DFT results

## In0.1875Al0.75Ga0.0625As/Al0.625Ga0.375As0.8125P0.1875 on GaAs(001)
HSE06 + SOC results
conduction band offset E_c(second layer) − E_c(first layer): 0.0272 eV
valence band offset E_v(first layer) − E_v(second layer): 0.0549 eV
calculated bandgap of the first layer: 1.84 eV
calculated bandgap of the second layer: 1.92 eV

## interface of Ga0.1875Al0.8125Sb with AlSb0.9375As0.0625 (substrate: Ga0.1875Al0.8125Sb(001))
HSE06 + SOC results
conduction band offset E_c(second layer) − E_c(first layer): -0.052 eV
valence band offset E_v(first layer) − E_v(second layer): 0.101 eV
calculated bandgap of the first layer: 1.442 eV
calculated bandgap of the second layer: 1.490 eV

## interface of YSc0.25Ga0.75O3 with YLu0.25Sc0.75O3 (substrate: SrTiO3(001))
a dielectric-dependent hybrid + SOC results
remark: this method failed a lab check: barrier for electrons
conduction band offset E_c(second layer) − E_c(first layer): 0.535 eV

## interface of Ga0.8125Al0.1875As with Al0.4375In0.5625As (substrate: In0.25Ga0.75As(001))
HSE06 + SOC results
conduction band offset E_c(second layer) − E_c(first layer): -0.035 eV
valence band offset E_v(first layer) − E_v(second layer): 0.100 eV
calculated bandgap of the first layer: 1.272 eV
calculated bandgap of the second layer: 1.337 eV

## In0.5Al0.0625Ga0.4375As0.8125Sb0.1875/In0.125Al0.875As0.8125Sb0.1875 on InP(001)
HSE06 + SOC results
conduction band offset E_c(second layer) − E_c(first layer): 0.681 eV
valence band offset E_v(first layer) − E_v(second layer): 0.390 eV
calculated bandgap of the first layer: 0.556 eV
calculated bandgap of the second layer: 1.628 eV

## interface of AlAs0.0625P0.1875Sb0.75 with Al0.875Ga0.125As0.3125Sb0.6875 (substrate: GaSb(001))
HSE06 + SOC results
conduction band offset E_c(second layer) − E_c(first layer): 0.129 eV
valence band offset E_v(first layer) − E_v(second layer): -0.049 eV
calculated bandgap of the first layer: 1.244 eV
calculated bandgap of the second layer: 1.323 eV

## interface of Cd0.125Zn0.875Se with Ge (substrate: GaAs(110))
HSE06 + SOC results
remark: this method failed a lab check: barrier for electrons
conduction band offset E_c(second layer) − E_c(first layer): 0.031 eV

## interface of Ge with Ge0.6875Si0.3125 (substrate: Si0.03125Ge0.96875(110))
HSE06 + SOC results
conduction band offset E_c(second layer) − E_c(first layer): -0.0133 eV
valence band offset E_v(first layer) − E_v(second layer): 0.218 eV
calculated bandgap of the first layer: 0.710 eV
calculated bandgap of the second layer: 0.915 eV

## interface of Hg0.625Zn0.375S0.1875Se0.8125 with Hg0.0625Zn0.875Cd0.0625Se0.4375Te0.5625 (substrate: InP(001))
HSE06 + SOC results
conduction band offset E_c(second layer) − E_c(first layer): 1.314 eV
valence band offset E_v(first layer) − E_v(second layer): -0.303 eV
calculated bandgap of the first layer: 0.639 eV
calculated bandgap of the second layer: 1.651 eV

## interface of Al0.375In0.625P with In0.0625Al0.75Ga0.1875As (substrate: GaAs(110))
HSE06 + SOC results
conduction band offset E_c(second layer) − E_c(first layer): 0.039 eV
valence band offset E_v(first layer) − E_v(second layer): -0.238 eV
calculated bandgap of the first layer: 2.078 eV
calculated bandgap of the second layer: 1.879 eV

## interface of GaP0.125As0.875 with Al0.5Ga0.5As0.4375P0.5625 (substrate: GaAs(110))
HSE06 + SOC results
conduction band offset E_c(second layer) − E_c(first layer): 0.149 eV
valence band offset E_v(first layer) − E_v(second layer): 0.438 eV
calculated bandgap of the first layer: 1.39 eV
calculated bandgap of the second layer: 1.97 eV

## In0.125Ga0.875Sb/Al0.375Ga0.625Sb on GaSb(001)
HSE06 + SOC results
conduction band offset E_c(second layer) − E_c(first layer): 0.396 eV
valence band offset E_v(first layer) − E_v(second layer): 0.210 eV
calculated bandgap of the first layer: 0.453 eV
calculated bandgap of the second layer: 1.058 eV